Computed values

| Crystal | Space group | Functional | Remark | Result |
|---|---|---|---|---|
| wolframite-type ScTaO4 | P2/c, No. 13 | r²SCAN+rVV10 | - | unit cell volume (12 atoms) 138.6 Å³; volume per atom 11.55 Å³ |
| ErCoIn4 | Pmma, No. 51 | DFT (PBE) | - | unit-cell volume (12 atoms) 263.3 Å³ |
| ZrNbN2 | P-3m1, No. 164 | DFT (PBE) | - | volume of the conventional unit cell (Z = 3) 137.1 Å³ |
| Ge2Si | P2/m, No. 10 | HSE06 hybrid DFT | - | volume of the conventional unit cell (12 atoms) 262.0 Å³; volume per atom 21.83 Å³ |
| L10 PdMn | P4/mmm | DFT (PBEsol) | not the ground state | cell volume 28.82 Å³; number of atoms in the cell 2; volume per atom 14.41 Å³ |
| BaPtSn2Si | I4mm, No. 107 | optB86b-vdW | - | unit cell volume 243.5 Å³; number of atoms in the cell 10 |
| TlIn2GaTe4 | I222 | r²SCAN+rVV10 | - | cell volume 502.2 Å³; number of formula units Z 2 |
| AgGa2S3I | Cm, No. 8 | DFT-LDA | - | cell volume V 320.6 Å³; number of atoms in the cell 14; volume per atom 22.90 Å³ |
| CuAl | Pm | EAM (force field) | - | unit cell volume (Z = 4) 116.0 Å³; volume per atom 14.50 Å³ |
| Tl3TaS4 | I-43m | r2SCAN meta-GGA | - | volume of the unit cell 465.0 Å³; number of atoms in the cell 16 |
| Ba3SrTa2O9 | P-3m1, No. 164 | DFT (PBEsol) | - | volume of the unit cell 231.7 Å³; number of formula units Z 1 |
| TaNbC2 | P-6 | RPBE | - | cell volume (12 atoms) 148.8 Å³ |
| RhSn | Pm-3m, No. 221 | r2SCAN meta-GGA | - | cell volume (2 atoms) 34.00 Å³; volume per atom 17.00 Å³ |
| alpha-MoTe2 | - | r²SCAN+rVV10 | - | cell volume V 157.9 Å³; number of atoms in the cell 6 |
| MoAuZn | P4mm, No. 99 | DFT (PBEsol) | - | cell volume V (6 atoms) 91.08 Å³ |
| Sr3SSe2 | Immm | HSE06 hybrid DFT | - | unit cell volume (12 atoms) 356.5 Å³ |
| orthorhombic NiSi | Pnma, No. 62 | GFN1-xTB (tight binding) | doubtful: it relaxed to a cell whose proportions differ from the given one's by over 8% | unit cell volume (Z = 4) 111.2 Å³; volume per atom 13.90 Å³ |
| C8H10Cu2I3NO2 | P-1 | r²SCAN+rVV10 | - | volume of the unit cell (Z = 2) 697.8 Å³ |
| cubic BaZrO3 | Pm-3m | DFT (PBEsol) | - | cell volume V 73.30 Å³; number of formula units Z 1 |
| Sn3GeO8 | P2, No. 3 | rSCAN | - | cell volume V (12 atoms) 133.6 Å³ |
| CoCu3 | R-3m | MACE-MPA-0 (machine-learned potential) | - | unit cell volume (hexagonal axes, Z = 3) 140.2 Å³ |
| zircon-type ScVO4 | I41/amd | MACE-MPA-0 (machine-learned potential) | - | conventional cell volume 294.1 Å³; number of atoms in the cell 24 |
| SnSi3C2Ge2 | Fmm2, No. 42 | GFN1-xTB (tight binding) | doubtful: it relaxed to a cell whose proportions differ from the given one's by over 8% | cell volume V 529.5 Å³; number of formula units Z 4; volume per atom 16.55 Å³ |
| In2AlAs3 | P-3m1, No. 164 | DFT (PBEsol) | - | unit-cell volume (Z = 1) 126.8 Å³ |
| Li3PTeSe3 | Cm, No. 8 | DFT (PBEsol) | - | unit cell volume (16 atoms) 379.8 Å³ |
| ZrSn4S10 | P-3m1, No. 164 | PET-OMat-S+D3(BJ) (machine-learned potential) | - | unit cell volume (15 atoms) 336.7 Å³; volume per atom 22.45 Å³ |
| Sc3CoSi3 | C2/m, No. 12 | r2SCAN meta-GGA | - | conventional cell volume (28 atoms) 465.4 Å³ |
| Fe2PSe5 | Imma, No. 74 | DFT (PBEsol) | - | cell volume V 704.6 Å³; number of atoms in the cell 32 |
| MnAu3Pb2Sn2 | P-3m1, No. 164 | r2SCAN meta-GGA | - | conventional cell volume (Z = 1) 188.7 Å³ |
| Hf4PdPtNi2Si4 | Pm | LAK | - | unit cell volume 211.2 Å³; number of atoms in the cell 12 |
| TiB | Cmcm, No. 63 | DFT (PBEsol) | - | unit-cell volume 83.17 Å³; number of atoms in the cell 8; volume per atom 10.40 Å³ |
| LaAl2N3 | P-3m1, No. 164 | DFT (PBE) | - | cell volume V 69.47 Å³; number of formula units Z 1; volume per atom 11.58 Å³ |